First-principles data

[PBEsol+DMFT at 600 K, paramagnetic] perovskite potassium cobalt trifluoride in Pm3̄m, double counting: following, kelvin: 600: gap of the paramagnet by DMFT = 6.2 eV, paramagnet's largest lasting local moment along one axis by DMFT = 2.9 μB, largest instantaneous local moment along one axis by DMFT = 2.93 μB
[PBEsol+DMFT at 600 K, paramagnetic] Cr₂RhO₄ in Fd3̄m, double counting: following, kelvin: 600: gap of the paramagnet by DMFT = 2.1 eV, paramagnet's largest lasting local moment along one axis by DMFT = 2.9 μB, largest instantaneous local moment along one axis by DMFT = 3.07 μB
[PBEsol+DMFT at 600 K, paramagnetic] LiNi₂O₄ in Imma, double counting: following, kelvin: 600: gap of the paramagnet by DMFT = 0.0 eV, paramagnet's largest lasting local moment along one axis by DMFT = 0.9 μB, largest instantaneous local moment along one axis by DMFT = 1.35 μB
[PBEsol+DMFT at 600 K, paramagnetic] FeAlO2 in R-3m, double counting: following, kelvin: 600: gap of the paramagnet by DMFT = 0.7 eV, paramagnet's largest lasting local moment along one axis by DMFT = 3.0 μB, largest instantaneous local moment along one axis by DMFT = 3.11 μB
[PBEsol+DMFT at 600 K, paramagnetic] orthorhombic barium vanadium sulfide in Cmc2₁, double counting: following, kelvin: 600: gap of the paramagnet by DMFT = 0.0 eV, mass enhancement by DMFT = 2.8, electronic heat capacity coefficient γ by DMFT, per formula unit = 33.9 mJ/(mol K²), paramagnet's largest lasting local moment along one axis by DMFT = 0.9 μB, largest instantaneous local moment along one axis by DMFT = 1.85 μB
[PBEsol+DMFT at 600 K, paramagnetic] LiCr₃O₈ in C2/m, double counting: following, kelvin: 600: gap of the paramagnet by DMFT = 1.5 eV, paramagnet's largest lasting local moment along one axis by DMFT = 2.8 μB, largest instantaneous local moment along one axis by DMFT = 3.01 μB
[PBEsol+DMFT at 600 K, paramagnetic] SrMnO₂ in P4/mmm, double counting: following, kelvin: 600: gap of the paramagnet by DMFT = 0.0 eV, paramagnet's largest lasting local moment along one axis by DMFT = 4.5 μB, largest instantaneous local moment along one axis by DMFT = 4.58 μB
[PBEsol+DMFT at 600 K, paramagnetic] K2MnCl6 in Fm-3m, double counting: following, kelvin: 600: gap of the paramagnet by DMFT = 1.9 eV, paramagnet's largest lasting local moment along one axis by DMFT = 3.2 μB